According to r²SCAN+rVV10, ThTe$_{3}$ (thorium tritelluride) (Cmcm, #63) has a formation energy of -1.13 eV per atom.
At the DFT (r2SCAN) level, Ag1 Ni1 Ti2 (P4mm, #99) shows a formation energy of -0.15 eV per atom.
At the DFT (r2SCAN) level, Ag5 Ba2 In3 (Ibam, #72) shows a formation energy of -0.31 eV per atom.
According to DFT (r2SCAN), O13 Sn3 Ta2 Zn2 (P-1, #2) has a formation energy of -2.24 eV per atom.